Q: What does DFT-LDA give for Cd3ZnS2Te2 (R3m, no. 160)?
A: The volume of the unit cell (hexagonal axes) is 653.3 Å³ and the number of atoms in the cell is 24.

Task: estimate the GGA-PBEsol result for cubic SrTiO3.
Answer: unit cell volume (Z = 1) 59.31 Å³

Q: What does GGA-PBE give for Pr3CdC (Pm-3m, no. 221)?
A: The cell volume V is 128.7 Å³ and the number of atoms in the cell is 5.

Q: What does GGA-PBEsol give for MnIn2AlO6 (R3)?
A: The unit cell volume (hexagonal axes) is 320.2 Å³ and the number of atoms in the cell is 30.